LDA gives ZnCd3Te2Se2 (Cmm2) a volume of the unit cell (16 atoms) of 454.2 Å³.